First-principles data

PBEsol gives monteponite (cadmium oxide) a volume of the conventional unit cell of 104.3 Å³ and a number of atoms in the cell of 8. r2SCAN+rVV10 gives Y₄Se₅S (No. 12) a volume of the conventional unit cell of 555.2 Å³ and a number of formula units Z of 2. r2SCAN predicts that Sc₁₀As₃Se₃ (No. 189) has a volume of the conventional unit cell (16 atoms) of 308.8 Å³. PBE predicts that GeAs₂STe₃ (No. 44) has a volume of the conventional unit cell (Z = 2) of 390.1 Å³ and a volume per atom of 27.86 Å³. r2SCAN+rVV10 predicts that Bi₂In₂Se₅ (No. 160) has a volume of the conventional unit cell (hexagonal axes) of 791.1 Å³ and a number of atoms in the cell of 27. r2SCAN predicts that GdGaGe (No. 187) has a volume of the conventional unit cell (3 atoms) of 62.64 Å³. PBEsol gives CdSnPBi (No. 160) a volume of the conventional unit cell (hexagonal axes, 12 atoms) of 367.9 Å³. MACE-MPA-0 (machine-learned potential) predicts that MgHfO₃ (magnesium hafnate) (No. 148) has a volume of the conventional unit cell (hexagonal axes) of 354.2 Å³ and a number of atoms in the cell of 30.